DFT results

Ga$_{4}$In$_{3}$SbAs$_{6}$ in Cm, ε$_{biax}$ = -2% in the (001) plane / PET-OMat-S (machine-learned potential) / strain energy per atom 7.530 meV/atom / mean in-plane stress (negative in compression) -2.263 GPa
RbAuTe4 in C2/c / r²SCAN+rVV10 / average volume per atom 37 Å^3/atom
C$_{13}$H$_{14}$BrN$_{3}$O$_{2}$ in P$\bar{1}$ / r²SCAN+rVV10 / elastic constant C$_{11}$ 33.0 GPa / elastic constant C$_{12}$ 5.8 GPa / elastic constant C$_{13}$ 8.4 GPa / elastic constant C$_{22}$ 28.9 GPa / elastic constant C$_{23}$ 11.9 GPa / elastic constant C$_{33}$ 19.9 GPa
Sr$_{2}$PtO$_{8}$H$_{8}$ in P2$_{1}$/c / r2SCAN / shear modulus μ 30.7 GPa / modulus of elasticity 78.7 GPa / Poisson's coefficient ν 0.28 / theoretical density 4.64 g/cm³ / inverse volume compressibility 59.1 GPa / universal elastic anisotropy index 0.08
Ni$_{2}$Sr$_{3}$O$_{6}$ in I4/mmm / r²SCAN+U / nearest-neighbour Ni–O distance 1.91 angstrom / nearest-neighbour Sr–O distance 2.47 angstrom
Mn$_{2}$CaCs$_{2}$Te$_{4}$ in C2/m / PBEsol+DMFT / computed energy gap 2.6 eV
SnAg$_{2}$Li$_{3}$Br$_{8}$ in R3m / r²SCAN+rVV10 / nearest-neighbour Sn–Br distance 2.58 angstrom / nearest-neighbour Li–Br distance 2.61 angstrom / nearest-neighbour Ag–Br distance 2.66 angstrom
WFe$_{2}$Cu$_{2}$S$_{5}$ in P1 / r²SCAN+rVV10 / average volume per atom 18 Å^3/atom
K5AuBi2 in R-3m / MACE-MPA-0+D3(BJ) (machine-learned potential) / lowest q = 0 optical phonon frequency ν$_{opt}$ (minus sign if imaginary) 28.22 1/cm
MnCaNa$_{2}$Br$_{6}$ in R3 / r²SCAN+U+rVV10 / electron effective mass in the ab plane 22 mₑ
SrRaCl$_{4}$ in P4/mmm / r²SCAN+rVV10 / V$_{zz}$(Ra) -7.82 ×10²¹ V/m² / radium electric field gradient (EFG) asymmetry parameter 0.00 / V$_{zz}$(Sr) 1.00 ×10²¹ V/m² / strontium electric field gradient (EFG) asymmetry parameter 0.00 / unsigned quadrupole coupling constant (QCC) of Sr 7.41 MHz / highest Sr NQR frequency 1.23 MHz
CoCs$_{2}$At$_{4}$ in P2$_{1}$/m / r²SCAN+rVV10 / max. atomic-sphere spin moment m$_{s}$ 2.43 μB
Mg2TiO4 in P4122, Ti vacancy / r²SCAN with HSE06 band edges (remark: further charges may be stable) / zero-phonon line for electron capture in charge state -2 2.63 eV / relaxation energy for electron capture in charge state -2 0.75 eV / ⟨ħω⟩ (e⁻ capture, initial q = -2) 64 meV / lower bound to the Huang-Rhys S factor for electron capture at a centre in charge state -2 11.7 / vertical emission energy for radiative electron capture by the -2 state 1.88 eV
CePt2Sn2 in P4/nmm / r2SCAN / Drude plasma frequency 4.33 eV / Fermi-surface rms average of v$_{F}$ 5.32 ×10⁵ m/s / minimum plasma frequency 3.13 eV / maximum plasma energy ħω_p 4.82 eV
Zn$_{2}$La$_{2}$O$_{5}$(010) surface in Pnma, ZnO termination above O, from the bulk band edges / r2SCAN / surface electron affinity (EA) 2.4 eV
SnCdAs$_{2}$(101) surface in P$\bar{4}$m2, half a plane of As termination above CdSn / r²SCAN+rVV10 / average surface energy of the two slab faces 0.92 J m⁻² / mean direction-averaged surface stress (tensile positive) 0.9 N/m
Ca$_{2}$Ba$_{2}$As$_{2}$O in I4/mmm, neutral As vacancy (V$_{As}$), 35-atom simulation cell / HSE06 / computed widest DOS gap near the Fermi level E$_{F}$ 0.709 eV / computed highest occupied to lowest unoccupied eigenvalue gap 0.000 eV
Rh$_{5}$FeMg$_{4}$ in P4/mmm / r2SCAN / bandwidth of hyperbolic dispersion 0.00 eV / mean imaginary dielectric constant ε₂ due to interband transitions at wavelengths of 800 to 2500 nm 29
Pt$_{4}$CaSb$_{2}$ in P4$_{2}$/mnm / r2SCAN / average volume per atom 20 Å^3/atom
Mg2CdZnTe4 in P-4m2 / r2SCAN / lowest q = 0 optical phonon frequency ν$_{opt}$ (minus sign if imaginary) 35.01 1/cm / average electronic part of the relative permittivity 6.160 / static refractive index n(0) averaged over directions 2.482
Ga$_{3}$Re in P4$_{2}$/mnm / r2SCAN / Drude plasma frequency 1.93 eV / Fermi-surface rms average of v$_{F}$ 2.16 ×10⁵ m/s / ρ·λ 31.6 ×10⁻¹⁶ Ω m² / minimum plasma frequency 1.92 eV / maximum plasma energy ħω_p 1.94 eV / resistivity–mean free path product along the best axis 30.5 ×10⁻¹⁶ Ω m²
Nb$_{3}$SeI$_{4}$Br$_{3}$ in P3m1 / r²SCAN+rVV10 / splitting of the top two valence bands 0.00 eV
As$_{2}$TeSe$_{2}$ in C2/m / r²SCAN+rVV10 / mean atoms-in-molecules (AIM) charge on As 0.44 e / mean atoms-in-molecules (AIM) charge on Te -0.03 e / mean atoms-in-molecules (AIM) charge on Se -0.42 e
Ru$_{4}$ZrY in F$\bar{4}$3m / r2SCAN / elastic constant C$_{11}$ 259 GPa / elastic constant C$_{12}$ 178 GPa / elastic constant C$_{44}$ 63.5 GPa